Computed values

r2SCAN+rVV10 gives Cu1 Ga1 S1 Te1 (space group Cc, #9) a cell volume (Z = 4) of 356.8 Å³.
HSE06 gives Hf1 I18 Mg3 Sn4 (space group P3, #143) a cell volume (26 atoms) of 1165 Å³.
r2SCANh predicts that Bi6 Mo1 O12 (space group R-3, #148) has a cell volume (hexagonal axes) of 876.7 Å³ and a number of formula units Z of 3.
PBEsol predicts that Se4 W1 Zn1 (space group Cc, #9) has a cell volume of 1075 Å³, a number of atoms in the cell of 48 and a volume per atom of 22.40 Å³.
AM05 gives ZrAu2Al (space group Fm-3m) a cell volume (Z = 4) of 282.8 Å³ and a volume per atom of 17.67 Å³.
PET-OMAD-S (machine-learned potential) predicts that Al4 N6 Sc1 Y1 (space group Cm, #8) has a cell volume of 286.6 Å³ and a number of atoms in the cell of 24.
r2SCAN+rVV10 gives Ag3 As5 Ru2 (space group Cmc2_1, #36) a cell volume (160 atoms) of 2765 Å³.
EAM (force field) gives Ni2CuAl3 (space group Cmmm) a cell volume of 162.2 Å³ and a number of formula units Z of 2.
vdW-DF3-opt2 predicts that Bi1 Cl6 Tl1 (space group C2/m, #12) has a cell volume (Z = 2) of 452.3 Å³.
r²SCAN gives Al1 As2 Bi5 In6 (space group Cm, #8) a cell volume of 963.2 Å³, a number of formula units Z of 2 and a volume per atom of 34.40 Å³.
r²SCAN gives Al4 Au1 Ni2 (space group R-3m, #166) a cell volume (hexagonal axes, 21 atoms) of 326.7 Å³ and a volume per atom of 15.56 Å³.
PET-OMat-S (machine-learned potential) predicts that As1 Hf1 Mg1 (space group Fmmm, #69) has a cell volume (Z = 8) of 487.4 Å³.
MACE-MPA-0 (machine-learned potential) predicts that In4 S1 Se1 Te2 (space group Pm, #6) has a cell volume of 250.7 Å³ and a number of formula units Z of 1.
PBE predicts that Cd2 Hg5 I10 Se2 (space group Amm2, #38) has a cell volume of 2847 Å³, a number of atoms in the cell of 38 and a volume per atom of 74.91 Å³.
PBEsol gives FeCoSi2 (space group C2/m) a cell volume of 82.73 Å³, a number of atoms in the cell of 8 and a volume per atom of 10.34 Å³.
PBEsol gives Ga2 Ru3 Zn1 (space group P4/mmm, #123) a cell volume (6 atoms) of 79.92 Å³.
r²SCAN gives Ag1 Al1 Te2 (space group R-3m, #166) a cell volume (hexagonal axes, Z = 3) of 297.5 Å³.
MACE-MPA-0 (machine-learned potential) gives buetschliite (K2CaC2O6) a cell volume (hexagonal axes) of 483.4 Å³ and a number of atoms in the cell of 33.
r²SCAN predicts that Co1 Ir1 Pt4 (space group C2/m, #12) has a cell volume (12 atoms) of 174.8 Å³.
r2SCAN+rVV10 gives Ga2 Na1 Pt1 (space group P-3m1, #164) a cell volume of 143.6 Å³, a number of atoms in the cell of 8 and a volume per atom of 17.95 Å³.
r²SCAN gives Ag1 Mn16 Rh15 Si16 (space group Cm, #8) a cell volume of 1343 Å³ and a number of atoms in the cell of 96.
LDA predicts that Ba1 O6 Sr1 Zr2 (space group Pmm2, #25) has a cell volume of 140.9 Å³ and a number of atoms in the cell of 10.
r²SCAN predicts that Al1 O1 Sc2 Ti1 (space group P4/mmm, #123) has a cell volume of 78.65 Å³ and a number of atoms in the cell of 5.
PBEsol predicts that Cd2 S2 Se1 Zn1 (space group Cmc2_1, #36) has a cell volume of 571.2 Å³ and a number of atoms in the cell of 24.
r²SCAN predicts that high-temperature LaBO3 has a cell volume (10 atoms) of 128.6 Å³.
SCAN gives rosiaite (PbSb2O6) a cell volume (9 atoms) of 131.5 Å³.
SevenNet-l3i5 (machine-learned potential) predicts that Sn7Si5C2 (space group R3m) (remark: doubtful: it relaxed to a cell whose proportions differ from the given one's by over 8%) has a cell volume (hexagonal axes) of 896.5 Å³, a number of atoms in the cell of 42 and a volume per atom of 21.34 Å³.
PET-OMAD-S (machine-learned potential) predicts that Tl2Ga2S3Se (space group Pm) has a cell volume of 182.6 Å³ and a number of formula units Z of 1.
LDA predicts that Cl1 Co1 S1 (space group C2/m, #12) has a cell volume (12 atoms) of 193.4 Å³ and a volume per atom of 16.11 Å³.
r²SCAN gives Ag7Au5 (space group C2/m) a cell volume of 421.0 Å³ and a number of atoms in the cell of 24.
LDA predicts that Nb2 S5 (space group Cmmm, #65) has a cell volume of 327.5 Å³, a number of atoms in the cell of 14 and a volume per atom of 23.39 Å³.
r²SCAN gives Ta3Fe (space group P4/mmm) a cell volume (Z = 1) of 65.12 Å³.